First-principles data

Within Boltzmann transport in two models of scattering (r²SCAN's bands fitted to HSE06's, with spin-orbit coupling), LiBaYCd3Sb4 in No. 11 (temperature: 600, bands: hse06, doping: 19) is found to have a two-signed thermoelectric power at T = 600 K of 0.0 μV/K.